PBE+D3(BJ) run on Nb3Br8 (space group R-3m), sheet, 2 layers finished: cleavage energy Ecl = 0.34 J/m²
PET-MAD-S 1.6+D3(BJ) (machine-learned potential) run on Ga3 In3 Se4 Te2 (space group No. 8), nanosheet, 1L nanosheet finished: cleavage energy Ecl = 0.28 J/m²
PBE+D3(BJ) run on Nb1 Sc1 Se2 Te2 (space group No. 31), nanosheet, 1L nanosheet finished: cleavage energy Ecl = 0.47 J/m²
PBE+D3(BJ) run on S2 Se2 Sn1 Ta1 (space group No. 6), nanosheet, 2-layer stack finished: cleavage energy Ecl = 0.43 J/m²
PBE+D3(BJ) run on S3 Se3 Sn2 V1 (space group No. 8), nanosheet, 2-layer stack finished: cleavage energy Ecl = 0.36 J/m²
PET-OMAD-S+D3(BJ) (machine-learned potential) run on In1 Sb1 Se1 Te2 (space group No. 160), nanosheet, 1L nanosheet finished: cleavage energy Ecl = 0.73 J/m²
PBE+D3(BJ) run on WMo2S6 (space group Cm), sheet, 4 layers finished: cleavage energy Ecl = 0.58 J/m²
DFT-LDA run on B1 N1 (space group No. 187), nanosheet, 3-layer stack finished: cleavage energy Ecl = 0.16 J/m²